When Cu3AuN (Pm-3m) is calculated with DFT (PBEsol), the calculated band gap is 0.0 eV.
When intermetallic TaFe<sub>3</sub> (R3m) is calculated with r2SCAN meta-GGA, the nearest neighbours (Fe–Fe) is 2.39 Å and the nearest neighbours (Ta–Fe) is 2.76 Å.
We ran r2SCAN+rVV10 on cubic Sc<sub>2</sub>O<sub>3</sub> (100) covered by tetragonal CuBS<sub>2</sub> (101) and found that its work of separation is 1.40 J/m², its shortest distance across is 1.86 Å and its interface dipole is 1.38 eV.
When ordered CdTe<sub>0.75</sub>Se<sub>0.25</sub> (Pmm2) is calculated with HSE06 hybrid DFT, the calculated least direct gap is 1.39 eV.
We ran r2SCAN+rVV10 on PdSO<sub>3</sub> (C2/m) and found that its electrons per atom (filled shells, Pd 4d) is 8.6, its band centre from the valence band top (filled shells, Pd 4d) is -2.03 eV, its electrons per atom (filled shells, S 3p) is 2.1, its band centre from the valence band top (filled shells, S 3p) is -6.25 eV, its electrons per atom (filled shells, O 2p) is 4.8 and its band centre from the valence band top (filled shells, O 2p) is -5.03 eV.
We ran r2SCAN meta-GGA on Sc6RuIn5 (Cmmm) and found that its plasma frequency is 1.99 eV, its rms Fermi velocity is 2.73 ×10⁵ m/s, its resistivity times mean free path is 37.6 ×10⁻¹⁶ Ω m², its lowest plasma frequency is 1.82 eV, its highest plasma frequency is 2.14 eV and its resistivity times mean free path along best axis is 33.5 ×10⁻¹⁶ Ω m².
When manganese tin bromide (MnSn<sub>3</sub>Br<sub>8</sub>) (R-3m) is calculated with r2SCAN + SOC, the magnetic anisotropy constant is 0.0017 MJ/m³ and the magnetic anisotropy energy is 0.0041 meV per magnetic atom.
When Mg8Pd2Pt (Immm) is calculated with r2SCAN meta-GGA (remark: metallic, and in good metals electrons carry most of the heat), the bulk over shear modulus is 2.20, the longitudinal sound speed is 4.79 km/s, the transverse sound speed is 2.55 km/s, the mean sound speed is 2.85 km/s, the Debye temperature is 322 K and the minimum lattice thermal conductivity is 0.79 W/(m K).
When trigonal MgI<sub>2</sub> (0001) covered by tetragonal SnO<sub>2</sub> (101) is calculated with r2SCAN+rVV10, the work of separation is 0.287 J/m², the shortest distance across is 3.16 Å and the interface dipole is 0.590 eV.
When intermetallic Sr<sub>2</sub>Rh<sub>4</sub>ZnSn<sub>3</sub> (C222) is calculated with r2SCAN meta-GGA, the density of states within about 0.4 eV of the Fermi level is 0.445 states/eV per atom.
We ran r2SCAN meta-GGA on CrRhPd6 (P4/mmm) and found that its magnetic moment is 0.1 μB per atom.
We ran r2SCAN+rVV10 on Hg(HF)<sub>2</sub>(AsF<sub>6</sub>)<sub>2</sub> (P-1) and found that its highest phonon frequency is 3413 cm-1, its highest longitudinal phonon frequency at gamma is 3411 cm-1, its mean phonon frequency is 449 cm-1, its Debye temperature of the mean phonon frequency is 861 K, its widest phonon gap is 2534 cm-1 and its zero point energy is 83.5 meV/atom.
When Bi<sub>2</sub>CdO<sub>2</sub>Se<sub>2</sub> (P4<sub>2</sub>/nmc) is calculated with r2SCAN meta-GGA, the mean Bader basin volume (Bi) is 19.3 Å³, the mean Bader basin volume (Cd) is 21.0 Å³, the mean Bader basin volume (O) is 12.4 Å³ and the mean Bader basin volume (Se) is 31.0 Å³.
When Rb<sub>3</sub>SeF (Pm-3m) is calculated with r2SCAN+rVV10, the field gradient Vzz (Rb) is -5.48 ×10²¹ V/m², the field gradient's asymmetry (Rb) is 0.00, the quadrupole coupling size (Rb) is 17.7 MHz, the highest NQR line (Rb) is 8.85 MHz, the field gradient Vzz (Se) is 0.00 ×10²¹ V/m² and the field gradient Vzz (F) is 0.00 ×10²¹ V/m².
When interstitial Cd in MgCd4Se5 (I-4) is calculated with r2SCAN+rVV10 with HSE06 band edges (remark: further charges may be stable), the unpaired electrons (charge +2) is 0.00, the unpaired electrons (charge +1) is 1 and the unpaired electrons (charge 0) is 0.00.
When intermetallic VAl<sub>2</sub>Fe (Cccm) is calculated with DFT (PBEsol), the magnetic moment is 0.4 μB per atom.
When intermetallic TaNb<sub>2</sub>W<sub>4</sub>Cr (R-3m) is calculated with GAM, the density of states within about 0.2 eV of the Fermi level is 0.613 states/eV per atom.
When Hf3O (R-3c) is calculated with r2SCAN meta-GGA, the volume is 17 Å³ per atom.
When beryllium thorium nitride (Be<sub>4</sub>ThN<sub>4</sub>) (I4/m) is calculated with r2SCAN meta-GGA, the calculated least direct gap is 1.46 eV.
We ran r2SCAN meta-GGA on MoWRhCo (Pmmm) (1 + 1 superlattice) and found that its density is 13.41 g/cm³, its mean distance to the nearest neighbour is 2.634 Å, its lattice constant a is 2.690 Å, its lattice constant b is 5.378 Å, its lattice constant c is 7.562 Å and its mean distance from W to its 12 nearest neighbours is 2.684 Å.
We ran DD-r2SCANH on Fr<sub>2</sub>NbOF<sub>5</sub> (I4mm) (uniaxial strain ε = -4.5% along [100]) and found that its calculated smallest direct gap is 9.160 eV.
When amorphous Ge39Sb22Te39 is calculated with r2SCAN with HSE06's shift (remark: a learned potential made the glass), the refractive index at 1550 nm is 5.099.
When the cubic SrF<sub>2</sub> (111)/cubic Ge (111) heterointerface is calculated with r2SCAN+rVV10 with HSE06 band edges, the valence offset (film less substrate) is -4.79 eV and the conduction offset (film less substrate) is 3.61 eV.
We ran DFT (PBEsol) on lithium silver lead iodide (LiAgPb<sub>2</sub>I<sub>6</sub>) (R3) (at p = 6 GPa) and found that its static dielectric constant is 15.